[PET-MAD-S 1.6 (machine-learned potential)] tetragonal Al₄Ru₅Nb (P4/mmm): unit cell volume = 138.7 Å³, number of atoms in the cell = 10
[r2SCAN meta-GGA] rhombohedral Al₅AsSb₄ (R3m): unit cell volume (hexagonal axes) = 843.6 Å³, number of formula units Z = 3
[r2SCAN meta-GGA] tetragonal NaRaSF (P4/nmm): unit cell volume (8 atoms) = 191.6 Å³
[PET-OMat-S+D3(BJ) (machine-learned potential)] rhombohedral TaLi₂SbO₆ (R3): unit cell volume (hexagonal axes, Z = 3) = 314.2 Å³